First-principles data

| crystal | space group | system | functional | remark | result |
|---|---|---|---|---|---|
| CoMn5(PO4)6 | P1 | - | r2SCAN+U | - | electron effective mass m_n* (density of states) 2.4 m₀; conduction band effective density of states N_c at room temperature 9.3e+19 per cm³; energy of the next same-spin conduction band above the lowest conduction band 0.03 eV; absolute energy difference between the majority- and minority-spin conduction band edges 0.35 eV; hole effective mass 4.1 m₀; hole DOS mass m_dh 4.3 m₀ |
| B2 PdAl | Pm-3m, #221 | biaxially strained by +1.2% in the (001) plane | SG4 | doubtful: the k-mesh, or the interpolation on it, may be too coarse | cell volume per atom 14.2 A^3/atom |
| Ca₂YHfSb₄ | P2/m, #10 | - | r2SCAN+rVV10 | - | compression modulus 56 GPa |
| Y₃ScSe₄ | Cmmm, #65 | - | r²SCAN | - | Bader volume averaged over Y sites 16.0 Å3; Bader volume averaged over Sc sites 12.3 Å3; Bader volume averaged over Se sites 31.0 Å3 |
| Y3Mg | P63/mmc | - | r²SCAN | - | shear modulus 26 GPa; Young's modulus 64 GPa |
| Sc₃Pt₂Ga₄(31-3) surface | C2/m, #12 | Sc₃Pt₂Ga₄ termination above Sc₃Pt₂Ga₄ | r²SCAN | - | isotropic part of the surface stress tensor (positive for tension) 1.8 N/m |
| AgPd₄Se₈ | F-43m, #216 | - | r²SCAN | - | shear modulus 15.3 GPa; Young's modulus 42.2 GPa; Poisson's ratio σ 0.37; density 6.47 g cm⁻³; bulk modulus 55.9 GPa; universal elastic anisotropy (A_U) 1.3 |
| SnPo | R3m, #160 | - | r2SCAN+rVV10 | - | EFG V_zz (Po) -2.23 ×10²¹ V/m²; EFG asymmetry parameter η at the Po site 0.00 |